- rhombohedral Au2NiIr2 (#166): DFT-PBEsol volume of the conventional unit cell (hexagonal axes, Z = 3) 218.3 Å³
- Pt5Cd (P4/mmm): hybrid DFT (HSE06) volume of the conventional unit cell 94.38 Å³, number of atoms in the cell 6, volume per atom 15.73 Å³
- trigonal ZnCdMgS3 (#156): MACE-MPA-0+D3(BJ) (machine-learned potential) volume of the conventional unit cell (6 atoms) 133.9 Å³
- orthorhombic PdNa2O2 (#36): hybrid DFT (HSE06) volume of the conventional unit cell 259.3 Å³, number of atoms in the cell 20